Simulation summary

formula & space group & functional & net magnetic moment per formula unit [μB] \\
\hline
KAlSb4 & Pnma, No. 62 & r2SCAN meta-GGA & 0.00 \\
ZrMn2Zn3 & P4/mmm, No. 123 & GGA-PBEsol & 0.00 \\
Hf4GaBi2N2 & P63/mmc & r2SCAN meta-GGA & 0.00 \\
Ba2CdTl3 & P3m1, No. 156 & r2SCAN meta-GGA & 0.00 \\